Computed values

[r2SCAN shifted to the HSE06 gap] Ba2GdBiO6 [C2/m]: photon energy at which the direct absorption coefficient reaches 1 μm⁻¹ = 3.83 eV, calculated absorption threshold measured from the band-gap energy = 0.23 eV, photon energy at which the direct absorption coefficient reaches 10 μm⁻¹ = 4.23 eV, α_dir(589 nm) = 0.00 per μm, η_max of an ideal 0.5 μm thick solar cell (direct transitions only) = 0.3 %
[r2SCAN+rVV10 shifted to the HSE06 gap] nitronium nitrate (nitric anhydride): photon energy at which the direct absorption coefficient reaches 1 μm⁻¹ = 3.50 eV, calculated absorption threshold measured from the band-gap energy = 0.33 eV, photon energy at which the direct absorption coefficient reaches 10 μm⁻¹ = 3.61 eV, α_dir(589 nm) = 0.00 per μm, η_max of an ideal 0.5 μm thick solar cell (direct transitions only) = 1.2 %
[r2SCAN shifted to the HSE06 gap] monoclinic cadmium titanium oxide (Cd2Ti3O8) [No. 12]: photon energy at which the direct absorption coefficient reaches 1 μm⁻¹ = 4.41 eV, calculated absorption threshold measured from the band-gap energy = 0.29 eV, photon energy at which the direct absorption coefficient reaches 10 μm⁻¹ = 4.75 eV, α_dir(589 nm) = 0.00 per μm, η_max of an ideal 0.5 μm thick solar cell (direct transitions only) = 0.0 %
[r2SCAN+U shifted to the HSE06 gap] monoclinic magnesium indium vanadium oxide (MgInVO4) [No. 12]: photon energy at which the direct absorption coefficient reaches 1 μm⁻¹ = 3.10 eV, calculated absorption threshold measured from the band-gap energy = 0.11 eV, photon energy at which the direct absorption coefficient reaches 10 μm⁻¹ = 3.16 eV, α_dir(589 nm) = 0.00 per μm, η_max of an ideal 0.5 μm thick solar cell (direct transitions only) = 2.6 %
[r2SCAN+rVV10 shifted to the HSE06 gap] triclinic C5H8N12O5 [No. 2]: photon energy at which the direct absorption coefficient reaches 1 μm⁻¹ = 3.97 eV, calculated absorption threshold measured from the band-gap energy = 0.05 eV, photon energy at which the direct absorption coefficient reaches 10 μm⁻¹ = 3.98 eV, α_dir(589 nm) = 0.00 per μm, η_max of an ideal 0.5 μm thick solar cell (direct transitions only) = 0.0 %
[r2SCAN+rVV10 shifted to the HSE06 gap] monoclinic P2S7 [No. 14]: photon energy at which the direct absorption coefficient reaches 1 μm⁻¹ = 3.06 eV, calculated absorption threshold measured from the band-gap energy = 0.10 eV, photon energy at which the direct absorption coefficient reaches 10 μm⁻¹ = 3.33 eV, α_dir(589 nm) = 0.00 per μm, η_max of an ideal 0.5 μm thick solar cell (direct transitions only) = 3.7 %
[r2SCAN+rVV10 shifted to the HSE06 gap] C6H3N3O9 [P21]: photon energy at which the direct absorption coefficient reaches 1 μm⁻¹ = 3.41 eV, calculated absorption threshold measured from the band-gap energy = 0.09 eV, photon energy at which the direct absorption coefficient reaches 10 μm⁻¹ = 3.62 eV, α_dir(589 nm) = 0.00 per μm, η_max of an ideal 0.5 μm thick solar cell (direct transitions only) = 1.6 %
[r2SCAN shifted to the HSE06 gap] tetragonal F5ORb2Ta [No. 107]: photon energy at which the direct absorption coefficient reaches 1 μm⁻¹ = 7.14 eV, calculated absorption threshold measured from the band-gap energy = 0.01 eV, photon energy at which the direct absorption coefficient reaches 10 μm⁻¹ = 8.08 eV, α_dir(589 nm) = 0.00 per μm, η_max of an ideal 0.5 μm thick solar cell (direct transitions only) = 0.0 %
[r2SCAN+rVV10 shifted to the HSE06 gap] C2H8AsNO6 [P21/c]: photon energy at which the direct absorption coefficient reaches 1 μm⁻¹ = 6.64 eV, calculated absorption threshold measured from the band-gap energy = 0.33 eV, photon energy at which the direct absorption coefficient reaches 10 μm⁻¹ = 7.38 eV, α_dir(589 nm) = 0.00 per μm, η_max of an ideal 0.5 μm thick solar cell (direct transitions only) = 0.0 %
[r2SCAN shifted to the HSE06 gap] trigonal CaGeO6W [No. 163]: photon energy at which the direct absorption coefficient reaches 1 μm⁻¹ = 4.45 eV, calculated absorption threshold measured from the band-gap energy = 0.30 eV, photon energy at which the direct absorption coefficient reaches 10 μm⁻¹ = 4.79 eV, α_dir(589 nm) = 0.00 per μm, η_max of an ideal 0.5 μm thick solar cell (direct transitions only) = 0.0 %
[r2SCAN shifted to the HSE06 gap] tetragonal tantalum vanadium oxide (TaVO5) [No. 85]: photon energy at which the direct absorption coefficient reaches 1 μm⁻¹ = 4.15 eV, calculated absorption threshold measured from the band-gap energy = 0.83 eV, photon energy at which the direct absorption coefficient reaches 10 μm⁻¹ = 4.49 eV, α_dir(589 nm) = 0.00 per μm, η_max of an ideal 0.5 μm thick solar cell (direct transitions only) = 0.6 %
[r2SCAN+rVV10 shifted to the HSE06 gap] monoclinic rubidium cadmium thorium sulfide (Rb2CdThS4) [No. 10]: photon energy at which the direct absorption coefficient reaches 1 μm⁻¹ = 3.48 eV, calculated absorption threshold measured from the band-gap energy = 0.62 eV, photon energy at which the direct absorption coefficient reaches 10 μm⁻¹ = 3.85 eV, α_dir(589 nm) = 0.00 per μm, η_max of an ideal 0.5 μm thick solar cell (direct transitions only) = 1.4 %